Calculated properties

We ran HSE06 on InTa(CN2)F4 (I-4m2) (remark: without LO-TO splitting) and found that its highest zone-center phonon is 2095 cm-1.
We ran PBEsol on AgHgPSe4 (Pc) (remark: without LO-TO splitting) and found that its highest zone-center phonon is 407 cm-1.
We ran GAM on monoclinic BaCaNi (#11) (remark: without LO-TO splitting) and found that its highest zone-center phonon is 176 cm-1.
We ran PBEsol on HfTiP (P-62m) (remark: without LO-TO splitting) and found that its highest zone-center phonon is 454 cm-1.
We ran PBEsol on tetragonal Ag3CuAl3 (#107) (remark: without LO-TO splitting) and found that its highest zone-center phonon is 265 cm-1.
When orthorhombic Cu2GeSe3 (Imm2) (+1% biaxial strain in the (010) plane) is calculated with PET-OMat-S (machine-learned potential) (remark: without LO-TO splitting), the highest zone-center phonon is 250 cm-1.
When tetragonal Ba4Ge3O10 (#139) is calculated with SevenNet-0 (machine-learned potential) (remark: without LO-TO splitting), the highest zone-center phonon is 503 cm-1.
We ran MACE-MPA-0 (machine-learned potential) on rhombohedral Y6BiO12 (#148) ((11-20) in-plane biaxial strain of -4.5%, no out-of-plane cell relaxation) (remark: without LO-TO splitting) and found that its highest zone-center phonon is 684 cm-1.
We ran PBEsol on monoclinic MgSbSe2I (#12) (under uniaxial strain of -1.6% in the [100] direction) (remark: without LO-TO splitting) and found that its highest zone-center phonon is 270 cm-1.
When cubic Ag3BiSe4 (#215) is calculated with HSE06 (remark: without LO-TO splitting), the highest zone-center phonon is 181 cm-1.
We ran r2SCAN on tetragonal ordered Mg0.2Zn0.8O (#119) (remark: without LO-TO splitting) and found that its highest zone-center phonon is 624 cm-1.
We ran r2SCAN on CaCu2O2 (I41/amd) (remark: without LO-TO splitting) and found that its highest zone-center phonon is 630 cm-1.
When monoclinic Rb2AuCuSe2 (#12) is calculated with PBEsol (remark: without LO-TO splitting), the highest zone-center phonon is 316 cm-1.
We ran r2SCAN on half-Heusler MgCuBi (F-43m) (remark: without LO-TO splitting) and found that its highest zone-center phonon is 191 cm-1.
We ran r2SCAN on monoclinic Ca2LaBiO6 (#14) (remark: has imaginary modes; without LO-TO splitting) and found that its highest zone-center phonon is 627 cm-1.
We ran PBEsol on SrNi2Ga3 (P6/mmm) (remark: without LO-TO splitting) and found that its highest zone-center phonon is 243 cm-1.